DFT results

Compound  Space group  System  Theory  Average surface formation energy [J m-2]  Mean tensile surface stress τ (in-plane average) [N/m]
AuAg2SiS4  I-42m, No. 121  (101) facet, terminated by S over Ag and, on the other side, terminated by Au over S  r2SCAN  0.25  -0.2
Ca19In8N7  Fm-3m  (111) surface, ending in N over Ca6In3 and, on the other side, ending in Ca6In3 over 3 N  r2SCAN  0.85  -0.2
GaInTi4N2  P-6m2, No. 187  (10-11) facet, terminated by Ti over N and, on the other side, terminated by Ga over Ti and N  r2SCAN  1.80  2.0
ZnNiCaSi2  I-4m2, No. 119  (001) facet, terminated by Ca over Si and, on the other side, terminated by Si over NiZn  r2SCAN  1.54  0.2